Simulation summary

compound  space group  case  functional  result  expt.
rhombohedral Ca$_{2}$GdAs$_{2}$  R$\bar{3}$m  -  DFT (r2SCAN)  ρ$_{calc}$ 4.00 g/cc; decomposition energy ΔE$_{d}$ (compound minus competing phases) 100 meV per atom; cohesive energy 4.08 eV atom⁻¹; density of states at the Fermi level 0.22 per eV per atom  -
Ag3IBr3Cl  Aem2  -  r2SCAN+rVV10  ρ$_{calc}$ 5.68 g/cc; decomposition energy ΔE$_{d}$ (compound minus competing phases) 46 meV per atom; cohesive energy 2.45 eV atom⁻¹  -
rhombohedral Be$_{2}$Ti$_{2}$N$_{3}$  R$\bar{3}$m  -  DFT (r2SCAN)  ρ$_{calc}$ 4.50 g/cc; cohesive energy 5.92 eV atom⁻¹; density of states at the Fermi level 0.203 per eV per atom  -
monoclinic SrCdSnO$_{4}$  P2$_{1}$/c  -  DFT (r2SCAN)  ρ$_{calc}$ 6.78 g/cc; cohesive energy 4.58 eV atom⁻¹  -
perovskite YTiO3  Pnma  -  DFT (r2SCAN)  ρ$_{calc}$ 5.33 g/cc; decomposition energy ΔE$_{d}$ (compound minus competing phases) 22 meV per atom; cohesive energy 7.00 eV atom⁻¹  -
CuTe2  P-3m1  -  r2SCAN+rVV10  ρ$_{calc}$ 7.59 g/cc; cohesive energy 3.06 eV atom⁻¹; density of states at the Fermi level 0.496 per eV per atom  -
orthorhombic Cs$_{2}$LiVO$_{4}$  Cmc2$_{1}$  -  DFT (PBE)  ρ$_{calc}$ 4.06 g/cc; cohesive energy 4.88 eV atom⁻¹  -
NaV4O8  Cm  -  r2SCAN+U  ρ$_{calc}$ 4.12 g/cc  -
orthorhombic Cs$_{2}$RbHgF$_{5}$  Pmm2  -  DFT (r2SCAN)  ρ$_{calc}$ 5.13 g/cc; decomposition energy ΔE$_{d}$ (compound minus competing phases) 28 meV per atom; cohesive energy 3.26 eV atom⁻¹  -
orthorhombic Mg$_{2}$BeTeO$_{6}$  Pnma  -  DFT (r2SCAN)  ρ$_{calc}$ 4.68 g/cc; decomposition energy ΔE$_{d}$ (compound minus competing phases) -3 meV per atom; cohesive energy 4.96 eV atom⁻¹  -
cubic RbCuCl$_{2}$  Pa$\bar{3}$  -  DFT (r2SCAN)  ρ$_{calc}$ 2.79 g/cc; cohesive energy 3.20 eV atom⁻¹  -
hexagonal Li$_{2}$Ir  P6$_{3}$/mmc  -  DFT (r2SCAN)  ρ$_{calc}$ 7.87 g/cc; cohesive energy 3.58 eV atom⁻¹; density of states at the Fermi level 0.52 per eV per atom  -
tetragonal KSn$_{2}$Ta$_{3}$O$_{10}$  P4/mmm  -  DFT (r2SCAN)  ρ$_{calc}$ 6.95 g/cc; decomposition energy ΔE$_{d}$ (compound minus competing phases) 148 meV per atom; cohesive energy 6.22 eV atom⁻¹  -
orthorhombic CrSI  Pmmn  -  r2SCAN+rVV10  ρ$_{calc}$ 4.56 g/cc; decomposition energy ΔE$_{d}$ (compound minus competing phases) 11 meV per atom; cohesive energy 3.62 eV atom⁻¹  -
CsNa2BP2  I4/mmm  -  r2SCAN+rVV10  ρ$_{calc}$ 2.61 g/cc; decomposition energy ΔE$_{d}$ (compound minus competing phases) -11 meV per atom; cohesive energy 3.27 eV atom⁻¹  -
tetragonal Th$_{2}$O$_{3}$Se  P4/nmm  -  r2SCAN+rVV10  ρ$_{calc}$ 9.76 g/cc; decomposition energy ΔE$_{d}$ (compound minus competing phases) 4 meV per atom; cohesive energy 7.75 eV atom⁻¹  -
CsNiI3  P63/mmc  -  DFT (PBE)  ρ$_{calc}$ 4.82 g/cc; decomposition energy ΔE$_{d}$ (compound minus competing phases) 18 meV per atom; cohesive energy 2.57 eV atom⁻¹  -
tetragonal Ta$_{2}$NiBe$_{2}$  P4/mbm  -  DFT (LDA)  ρ$_{calc}$ 12.28 g/cc; density of states at the Fermi level 0.42 per eV per atom  -
orthorhombic K$_{3}$Be$_{4}$(P$_{3}$O$_{10}$)(PO$_{4}$)$_{2}$  P2$_{1}$2$_{1}$2  -  r2SCAN+rVV10  ρ$_{calc}$ 2.41 g/cc; decomposition energy ΔE$_{d}$ (compound minus competing phases) 35 meV per atom; cohesive energy 5.57 eV atom⁻¹  -
tetragonal YbOs$_{2}$P$_{2}$  I4/mmm  -  DFT (r2SCAN)  ρ$_{calc}$ 13.00 g/cc; decomposition energy ΔE$_{d}$ (compound minus competing phases) -50 meV per atom; cohesive energy 5.82 eV atom⁻¹; density of states at the Fermi level 0.46 per eV per atom  -
monoclinic FeTh$_{2}$Se$_{5}$  C2/c  -  DFT (r2SCAN)  ρ$_{calc}$ 7.70 g/cc; cohesive energy 5.25 eV atom⁻¹  -
trigonal NaAuSc$_{2}$O$_{4}$  P$\bar{3}$m1  -  r2SCAN+rVV10  ρ$_{calc}$ 6.18 g/cc; decomposition energy ΔE$_{d}$ (compound minus competing phases) 33 meV per atom; cohesive energy 5.90 eV atom⁻¹  -
CuFeO(PO4)  C2/c  -  r2SCAN+rVV10  ρ$_{calc}$ 4.49 g/cc; cohesive energy 5.16 eV atom⁻¹  -
VCrH3  Cm  -  DFT (r2SCAN)  ρ$_{calc}$ 4.87 g/cc; cohesive energy 3.13 eV atom⁻¹; density of states at the Fermi level 0.11 per eV per atom  -
cubic Cs$_{2}$KAgF$_{6}$  Fm$\bar{3}$m  -  DFT (r2SCAN)  ρ$_{calc}$ 4.48 g/cc; decomposition energy ΔE$_{d}$ (compound minus competing phases) -39 meV per atom; cohesive energy 3.41 eV atom⁻¹  -
tetragonal MnRh$_{3}$P  P4/nmm  -  DFT (r2SCAN)  ρ$_{calc}$ 9.42 g/cc; decomposition energy ΔE$_{d}$ (compound minus competing phases) 50 meV per atom; cohesive energy 5.21 eV atom⁻¹; density of states at the Fermi level 0.52 per eV per atom  -
tetragonal EuInN  P4/nmm  -  DFT (r2SCAN)  ρ$_{calc}$ 8.09 g/cc; decomposition energy ΔE$_{d}$ (compound minus competing phases) -50 meV per atom; cohesive energy 3.91 eV atom⁻¹; density of states at the Fermi level 0.77 per eV per atom  -
cubic MnSc$_{2}$O$_{4}$  Fd$\bar{3}$m  -  r2SCAN+U  ρ$_{calc}$ 4.01 g/cc; decomposition energy ΔE$_{d}$ (compound minus competing phases) 0 meV per atom  -
tetragonal UOS  P4/nmm  -  DFT (r2SCAN)  ρ$_{calc}$ 9.50 g/cc; cohesive energy 6.55 eV atom⁻¹; density of states at the Fermi level 0.289 per eV per atom  density = 9.644 g/cm³ (tetragonal)
RbCu4As2  R-3m  no spin  DFT (r2SCAN)  ρ$_{calc}$ 6.24 g/cc; cohesive energy 3.36 eV atom⁻¹; density of states at the Fermi level 0.28 per eV per atom  -
monoclinic CaFe$_{2}$O$_{4}$  P2/m  -  DFT (r2SCAN)  ρ$_{calc}$ 4.24 g/cc; cohesive energy 5.28 eV atom⁻¹  CaFe2O4 (Pnma): density = 4.68 g/cm³
DyOsB2  Pnma  -  DFT (r2SCAN)  ρ$_{calc}$ 12.56 g/cc; decomposition energy ΔE$_{d}$ (compound minus competing phases) -6 meV per atom; density of states at the Fermi level 0.37 per eV per atom  -